With DFT-PBEsol, we obtain for MoPb3S6Se2 (space group C2/m) a unit cell volume of 612.8 Å³ and a number of formula units Z of 2. Calculations on CuHgSi2O6 (space group Imma) with DFT-r2SCAN yield a unit cell volume (40 atoms) of 1296 Å³. With DFT-PBEsol, we obtain for RbYS2 (space group R-3m) a unit cell volume (hexagonal axes) of 316.5 Å³ and a number of formula units Z of 3. Calculations on HfMo2SnO8 (space group P-4m2) with DFT-PBE yield a unit cell volume (Z = 1) of 128.0 Å³. With HSE06+D3, we obtain for InNbF8 (space group Amm2) a unit cell volume of 254.4 Å³, a number of formula units Z of 2 and a volume per atom of 12.72 Å³. Calculations on Hf2Bi (space group C2/m) with r2SCAN+D4 yield a unit cell volume of 280.1 Å³, a number of formula units Z of 4 and a volume per atom of 23.34 Å³. With PET-MAD-S 1.6 (machine-learned potential), we obtain for Ba2Cd3AgGe4 (space group C222) a unit cell volume of 487.2 Å³ and a number of atoms in the cell of 20. Calculations on Cu16In8Al8SnS31 (space group P1) with r2SCANh yield a unit cell volume (Z = 1) of 1281 Å³ and a volume per atom of 20.01 Å³. Calculations on Ba4Ga2O7 (space group P21/c) with DFT-r2SCAN yield a unit cell volume of 1364 Å³ and a number of formula units Z of 6. Calculations on SnGe (space group P63mc) with DFT-PBEsol yield a unit cell volume of 114.0 Å³ and a number of formula units Z of 2. With SCAN+rVV10, we obtain for MoFe3 (space group I4/mmm) (remark: doubtful: it relaxed to a cell whose proportions differ from the given one's by over 8%) a unit cell volume of 99.02 Å³ and a number of atoms in the cell of 8. Calculations on Ca2Pd3Ag (space group R-3m) with MACE-MPA-0 (machine-learned potential) yield a unit cell volume (hexagonal axes) of 361.5 Å³ and a number of formula units Z of 3.